Calculated properties

PbBi3Te2 (P-3m1) | r2SCAN+rVV10, from the optical spectrum | Drude plasma energy ħω_p: 6.08 eV
CoNiSi4 (R-3m) | r2SCAN, from the optical spectrum | Drude plasma energy ħω_p: 5.79 eV